First-principles data

According to SevenNet-0 (machine-learned potential), ScNbO4 [C2/c, #15] has a cell volume V (Z = 4) of 274.7 Å³.

According to MACE-MPA-0 (machine-learned potential), Sr5Ga [P4/mmm, #123] has a unit cell volume (Z = 1) of 271.0 Å³.

At the MACE-MPA-0 (machine-learned potential) level, Sr2LuFeO6 [Fm-3m] (remark: not the ground state) shows a unit-cell volume (Z = 4) of 530.4 Å³.

At the MACE-MPA-0 (machine-learned potential) level, ScCu4As2 [P4_2/mnm, #136] shows a volume of the unit cell (Z = 2) of 209.0 Å³.

According to GGA-PBE, 2H-CuAlO2 [P6_3/mmc, #194] has a unit-cell volume (8 atoms) of 82.09 Å³.

According to r²SCAN, SmLa2O4Br [P4/mmm] has a conventional cell volume of 154.6 Å³, a number of atoms in the cell of 8 and a volume per atom of 19.32 Å³.

According to DFT-LDA, 2H-WTe2 has a cell volume of 143.5 Å³ and a number of formula units Z of 2.

According to GGA-PBE, Sr2HfRuO6 [P4/mcc] has a unit-cell volume (20 atoms) of 263.6 Å³ and a volume per atom of 13.18 Å³.

At the GGA-PBEsol level, tetragonal ZrH2 shows a unit cell volume (6 atoms) of 53.54 Å³.

At the GGA-PBEsol level, Ru2CoAgAl6 [Amm2, #38] shows a unit cell volume of 273.8 Å³ and a number of formula units Z of 2.

At the PET-OMat-S (machine-learned potential) level, NiPt2 [Cmmm, #65] shows a conventional cell volume of 169.8 Å³ and a number of formula units Z of 4.

At the PBE+U level, CrFePbO5 [C2/m, #12] shows a conventional cell volume (32 atoms) of 539.8 Å³.

At the SevenNet-0 (machine-learned potential) level, Li2VNbO6 [R3, #146] shows a volume of the conventional unit cell (hexagonal axes, 30 atoms) of 315.6 Å³.

At the CHGNet 0.3.0 (machine-learned potential) level, NiAs-type CrTe shows a unit-cell volume (4 atoms) of 92.80 Å³ and a volume per atom of 23.20 Å³.

According to PBEsol+D3, Cs2SrCl4 [I4/mmm, #139] has a conventional cell volume (Z = 2) of 523.5 Å³.

According to r²SCAN, La5Cu4As4O4Cl2 [I4/mmm, #139] has a volume of the unit cell of 707.6 Å³, a number of atoms in the cell of 38 and a volume per atom of 18.62 Å³.

According to r²SCAN, SmAuGe [P6_3mc, #186] has a unit-cell volume of 131.5 Å³ and a number of formula units Z of 2.

According to r²SCAN, CuIn [P-3m1] has a unit cell volume (Z = 2) of 75.16 Å³.

At the vdW-DF level, TaAl [P-6m2, #187] shows a volume of the unit cell (Z = 1) of 35.43 Å³.

At the HSE level, InGa2AlSb3As [Amm2, #38] shows a unit cell volume (16 atoms) of 462.6 Å³ and a volume per atom of 28.91 Å³.

At the PET-OMat-S (machine-learned potential) level, InTe [Fm-3m] shows a volume of the conventional unit cell of 249.2 Å³ and a number of formula units Z of 4.

At the GGA-PBEsol level, B1 YBi shows a unit cell volume (8 atoms) of 242.6 Å³.

At the r2SCAN+rVV10 level, BaGeTe2 [C2/c] shows a unit cell volume of 608.5 Å³, a number of formula units Z of 4 and a volume per atom of 38.03 Å³.

According to PET-OMat-S (machine-learned potential), NiW [R-3m, #166] has a unit cell volume (hexagonal axes) of 82.93 Å³ and a number of atoms in the cell of 6.